At the HSE level, Os2ZrSn (Fm-3m) shows a theoretical band gap E_g of 1.1 eV.
According to r2SCAN+rVV10, orthorhombic PH2F3 (Cmc21, No. 36) has an EFG tensor eigenvalue V_zz for P of -13.6 ×10²¹ V/m², a quadrupole asymmetry parameter for phosphorus of 0.14, an EFG tensor eigenvalue V_zz for H of 1.77 ×10²¹ V/m², a quadrupole asymmetry parameter for hydrogen of 0.03, an absolute value of eQV_zz/h at the hydrogen nucleus of 0.122 MHz and a H NQR frequency ν_NQR (highest line) of 0.092 MHz.